Within PBEsol+DMFT, Ni$_5$Ir [P4/mmm] is found to have a Sommerfeld parameter γ of 67.08 mJ/(mol K²). ScPtPdCd [I$\bar{4}$m2] was studied in PBEsol+DMFT, where its Sommerfeld parameter γ equals 4.756 mJ/(mol K²). Co4Ni2Pd3 [Immm] was studied in PBEsol+DMFT, where its Sommerfeld parameter γ equals 310.05 mJ/(mol K²). Co$_2$PdNi$_2$ [I4/mmm] was studied in PBEsol+DMFT, where its Sommerfeld parameter γ equals 144.00 mJ/(mol K²). CoPt$_2$Ni$_3$ [Pmmm] (under an applied pressure of 4 GPa) was studied in PBEsol+DMFT, where its Sommerfeld parameter γ equals 76.62 mJ/(mol K²). Y$_3$NiGa$_3$Si$_2$ [P$\bar{6}$2m] was studied in PBEsol+DMFT, where its Sommerfeld parameter γ equals 8.991 mJ/(mol K²). Within PBEsol+DMFT, MgZrRu$_4$ [F$\bar{4}$3m] is found to have a Sommerfeld parameter γ of 20.928 mJ/(mol K²). Within PBEsol+DMFT, Ge₂SnTe₂Ti [P4mm] is found to have a Sommerfeld parameter γ of 5.562 mJ/(mol K²). Within PBEsol+DMFT, Ta$_2$VN$_3$ [Cm] is found to have a Sommerfeld parameter γ of 0.936 mJ/(mol K²). Within PBEsol+DMFT, Li$_2$MgNi$_3$H$_9$ [P$\bar{3}$m1] is found to have a Sommerfeld parameter γ of 5.23 mJ/(mol K²). the (11$\bar{2}$0) CoCuIn$_3$ surface [P3m1] (slab thickness = 4.4 Å) was studied in PBEsol+DMFT, where its Sommerfeld parameter γ equals 12.805 mJ/(mol K²). Within PBEsol+DMFT, Ti$_2$TaGe$_2$ [P4/mbm] is found to have a Sommerfeld parameter γ of 5.950 mJ/(mol K²). Within PBEsol+DMFT, Y2NiZnSi2 [Pmm2] (at 10 GPa) is found to have a Sommerfeld parameter γ of 9.054 mJ/(mol K²). Within PBEsol+DMFT, ZnFe$_3$S$_4$ [P$\bar{4}$3m] (remark: not the ground state) is found to have a Sommerfeld parameter γ of 47.000 mJ/(mol K²). MnAlSi [P4/nmm] was studied in PBEsol+DMFT, where its Sommerfeld parameter γ equals 39.24 mJ/(mol K²). Within PBEsol+DMFT, the (100) Pt$_4$Ni$_5$ surface [I4/mmm] (slab thickness = 11.7 Å) is found to have a Sommerfeld parameter γ of 99.00 mJ/(mol K²). Within PBEsol+DMFT, VTaC [P2$_1$/m] (at the lattice parameters of TiTaC) is found to have a Sommerfeld parameter γ of 3.042 mJ/(mol K²). Co2CrS4 [P-42m] was studied in PBEsol+DMFT, where its Sommerfeld parameter γ equals 34.489 mJ/(mol K²). Within PBEsol+DMFT, Ti$_2$Ag$_5$ [I4/mmm] is found to have a Sommerfeld parameter γ of 6.629 mJ/(mol K²). Within PBEsol+DMFT, ZrTaNi2Ge4 [P4mm] (+3.6% shear strain between [001] and [100]) is found to have a Sommerfeld parameter γ of 20.616 mJ/(mol K²). Within PBEsol+DMFT, AuNiCo$_6$In$_4$ [P3m1] is found to have a Sommerfeld parameter γ of 79.94 mJ/(mol K²). Within PBEsol+DMFT, Ho$_2$Fe$_6$BC$_3$ [P$\bar{6}$m2] is found to have a Sommerfeld parameter γ of 39.43 mJ/(mol K²). Within PBEsol+DMFT, Hf$_2$MoC$_3$ [C2/m] is found to have a Sommerfeld parameter γ of 3.636 mJ/(mol K²). Within PBEsol+DMFT, ZrVSb [I4/mmm] is found to have a Sommerfeld parameter γ of 5.151 mJ/(mol K²). V$_3$IrN [Pm$\bar{3}$m] was studied in PBEsol+DMFT, where its Sommerfeld parameter γ equals 11.890 mJ/(mol K²). YCr$_2$Si$_2$ [I4/mmm] (+2% (001) biaxial strain, out-of-plane dimension fixed) was studied in PBEsol+DMFT, where its Sommerfeld parameter γ equals 78.35 mJ/(mol K²). Within PBEsol+DMFT, CuNi$_4$In [P$\bar{6}$m2] is found to have a Sommerfeld parameter γ of 12.186 mJ/(mol K²). Within PBEsol+DMFT, TaPdNi2 [P4/mmm] is found to have a Sommerfeld parameter γ of 12.840 mJ/(mol K²). Within PBEsol+DMFT, VAu [P4/mmm] is found to have a Sommerfeld parameter γ of 12.298 mJ/(mol K²). Ta$_5$Ru [C2/m] (-1.5% isotropic strain within the (001) plane) was studied in PBEsol+DMFT, where its Sommerfeld parameter γ equals 10.452 mJ/(mol K²). Within PBEsol+DMFT, FeSbP [Pmn2$_1$] (at the lattice parameters of RuSbP) is found to have a Sommerfeld parameter γ of 10.044 mJ/(mol K²). the (11$\bar{2}$0) BaNi$_3$ surface [R$\bar{3}$m] (slab thickness = 4.1 Å) was studied in PBEsol+DMFT, where its Sommerfeld parameter γ equals 168.68 mJ/(mol K²).